First-principles data

crystal  space group  system  functional  transition level above valence band (+1/-1) [eV]  transition level below conduction band (+1/-1) [eV]
H-type La$_2$Si$_2$O$_7$  P-1, #2  Cl dopant on an O site, lattice site 2i, frac. coords [0.06, 0.98, 0.15]  r2SCAN with HSE06 band edges  4.69  2.15